Simulation summary

## ordered Hf₀.₅Zr₀.₅O₂ in Pc, gallium–magnesium complex (Ga_Hf–Mg_Hf), an ordered alloy
hybrid DFT (HSE06) results
net spin magnetic moment m_s at defect charge -3: 0 Bohr magnetons